r²SCAN gives Ag5Sb4 (space group I4/mmm) a volume-normalized absorption cross section of a small nanosphere in water (400–700 nm) of 14 μm²/μm³ and a volume-normalized absorption cross section of a small nanosphere in water (700–1350 nm) of 3.5 μm²/μm³. r²SCAN gives Ga2Pt7Ca3 (space group R-3m) a volume-normalized absorption cross section of a small nanosphere in water (400–700 nm) of 18 μm²/μm³ and a volume-normalized absorption cross section of a small nanosphere in water (700–1350 nm) of 4.3 μm²/μm³.